DFT results

According to r2SCAN+rVV10 shifted to the HSE06 gap, HfMo2O8 (P-3m1) has an onset of direct absorption at 1 per μm of 4.89 eV, a computed onset above band gap of 0.10 eV, an onset of direct absorption at 10 per μm of 5.21 eV, a direct absorption at 589 nm of 0.00 per μm and an efficiency of an ideal solar cell 0.5 μm thick by direct absorption of 0.0 %.

At the r2SCAN+rVV10 shifted to the HSE06 gap level, MgHg2Cl6 (P-1) shows an onset of direct absorption at 1 per μm of 4.20 eV, a computed onset above band gap of 0.41 eV, an onset of direct absorption at 10 per μm of 4.74 eV, a direct absorption at 589 nm of 0.00 per μm and an efficiency of an ideal solar cell 0.5 μm thick by direct absorption of 0.0 %.

At the r2SCAN+rVV10 shifted to the HSE06 gap level, C12H10N2O4SZn (C2/c) shows an onset of direct absorption at 1 per μm of 3.16 eV, a computed onset above band gap of 0.00 eV, an onset of direct absorption at 10 per μm of 3.16 eV, a direct absorption at 589 nm of 0.00 per μm and an efficiency of an ideal solar cell 0.5 μm thick by direct absorption of 3.1 %.